Simulation summary

compound, symmetry, functional, result
rock-salt InN, Fm-3m, MACE-MPA-0 (machine-learned potential), volume of the conventional unit cell (8 atoms) 103.4 Å³; volume per atom 12.93 Å³
CuMgO2, "Pm, no. 6", MACE-MPA-0 (machine-learned potential), unit cell volume 200.8 Å³; number of formula units Z 4
Cd2Si2As3P, "C2, no. 5", r2SCAN, cell volume V 371.5 Å³; number of formula units Z 2
Ir2USi2, "I4/mmm, no. 139", r2SCAN, conventional cell volume (10 atoms) 165.3 Å³
NiOsTaTe2, P21, r²SCAN+rVV10, cell volume (Z = 4) 411.0 Å³; volume per atom 20.55 Å³
YCoTiI7, C2/m, r²SCAN+U+rVV10, unit-cell volume 1523 Å³; number of atoms in the cell 40
OsIrAl2, Fm-3m, r2SCAN, volume of the unit cell 214.4 Å³; number of atoms in the cell 16
Ir3Ru, "R-3m, no. 166", r2SCAN, conventional cell volume (hexagonal axes) 169.4 Å³; number of atoms in the cell 12
CsZnSb, P-6m2, HSE06, conventional cell volume 110.9 Å³; number of formula units Z 1
alpha-quartz germanium dioxide, "P3221, no. 154", PBEsol, cell volume 122.7 Å³; number of formula units Z 3
Ni4TiP2, "P42/mnm, no. 136", r2SCAN, cell volume 161.4 Å³; number of atoms in the cell 14
Au2SnF8, "P-1, no. 2", rev-vdW-DF2, cell volume V (11 atoms) 164.4 Å³
InCu7O4, C2/m, MACE-MPA-0 (machine-learned potential), cell volume V (24 atoms) 346.6 Å³
Zn4Hg2S5Se, "R3m, no. 160", PET-OMat-S (machine-learned potential), unit cell volume (hexagonal axes) 824.2 Å³; number of formula units Z 3
MoTiN2, "P-3m1, no. 164", PBE, volume of the unit cell 39.83 Å³; number of atoms in the cell 4
MnV10, "C2/m, no. 12", r²SCAN+rVV10, volume of the conventional unit cell 282.2 Å³; number of formula units Z 2